Q: What does r2SCAN give for Fe2Sc2C3 in C2/m?
A: The average Bader volume per Sc atom is 10.2 Å3, the average Bader volume per Fe atom is 10.9 Å3 and the average Bader volume per C atom is 12.9 Å3.